Simulation summary

| Formula | Space group | Functional | Calculated energy band gap [eV] |
|---|---|---|---|
| MgHg3SeTe3 | R3m | PBE0 | 0.73 |
| ZnGeTe2 | P3m1 | DFT-HSE06 | 1.47 |